Crystal; Space group; Theory; Result
RbK2Li(SO4)2; P-3m1; r2SCAN meta-GGA; "density 3.05 g/cm³; energy above competing phases 22 meV/atom; cohesive energy 4.36 eV/atom"
TlBaO3; Imma, No. 74; r2SCAN meta-GGA; "least plasma energy over polarisations 2.98 eV; share of sunlight that a flat surface absorbs 52 %; transmittance of daylight through a film 200 nm thick 0.0 %"